Simulation summary

* Sn4PdIr3Sr2 (space group P-4m2, No. 115): r2SCAN meta-GGA states at the Fermi level per eV per atom of its element (Sr 4d) 0.52, states at the Fermi level per eV per atom of its element (Ir 5d) 0.77, states at the Fermi level per eV per atom of its element (Pd 4d) 0.35, states at the Fermi level per eV per atom of its element (Sn 5s) 0.063, states at the Fermi level per eV per atom of its element (Sn 5p) 0.51
* Au2PSe4 (space group I-42m), on the lattice of Cu2PSe4: DFT-LDA density of states within about 0.2 eV of the Fermi level 0.668 states/eV per atom
* Na2EuF6 (space group Amm2): r2SCAN meta-GGA energy above hull 38 meV/atom, cohesive energy 4.15 eV/atom, density 4.73 g/cm³
* SrGeSn2O6 (space group Imm2, No. 44): r2SCAN meta-GGA (remark: doubtful: this method may have relaxed the cell to another structure than the given one) mean electron mass 0.63 m_e
* CuIrCa (space group Imma, No. 74): r2SCAN meta-GGA (remark: metallic, and in good metals electrons carry most of the heat) electronic thermal conductivity by Wiedemann Franz at 300 K 12 W/(m K), bulk over shear modulus 2.39, longitudinal sound speed 4.46 km/s, transverse sound speed 2.31 km/s, mean sound speed 2.59 km/s, Debye temperature 299 K, minimum lattice thermal conductivity 0.76 W/(m K)
* ordered GaTe0.25Se0.75 (space group P63mc, No. 186), uniaxial [1-100] strain of +0.5%: rev-vdW-DF2 volume 26.4 Å³/atom
* Ca4AlTaO8 (space group P21/c), (001) surface: r2SCAN meta-GGA surface ionization energy 4.46 eV
* Ti3AlN(100) on a PbTe(100) substrate: r2SCAN+rVV10 shortest distance across 2.78 Å
* Sb4Te4Se3S (space group P1, No. 1): PET-OMAD-S+D3(BJ) (machine-learned potential) bulk modulus 43 GPa
* K2CoSi3O8 (space group P1): r2SCAN+U energy of formation -2.69 eV/atom
* SnRh2As (space group P21/m, No. 11): r2SCAN meta-GGA electrons per atom (filled shells, As 4s) 1.6, band centre from the Fermi level (filled shells, As 4s) -12.07 eV, electrons per atom (filled shells, As 4p) 3.3, band centre from the Fermi level (filled shells, As 4p) -4.63 eV
* AuRuNb6 (space group Pm-3, No. 200): r2SCAN meta-GGA mean Bader charge (Nb) 0.60 e, mean Bader charge (Ru) -1.74 e, mean Bader charge (Au) -1.87 e
* RhTa (space group R-3m, No. 166): r2SCAN meta-GGA density 14.87 g/cm³, mean distance to the nearest neighbour 2.778 Å, lattice constant a 2.862 Å, lattice constant c 13.40 Å, shortest distance from Rh to another atom 2.778 Å
* TiSmO3 (space group Pnma, No. 62): r2SCAN+U (remark: 4f levels left out) energy above hull 0.0 meV/atom, density 6.79 g/cm³, net moment without 4f moments 1 μB per formula unit
* HfLiCsF6 (space group P312, No. 149): HSE06 hybrid DFT calculated band gap 9.14 eV
* RbHoO2(10-14)/CaZnF4(112): r2SCAN+rVV10 with HSE06 band edges (remark: 4f levels left out) valence offset (film less substrate) 3.21 eV, conduction offset (film less substrate) 0.45 eV